Task: estimate the r2SCAN result for a Mg$_5$Cu$_3$Sb$_5$(011) slab (No. 44).
Answer: E$_{surf}$ 0.70 J m-2

Task: estimate the PBE result for a gamma-TiCu(102) slab (No. 129).
Answer: E$_{surf}$ 1.92 J m-2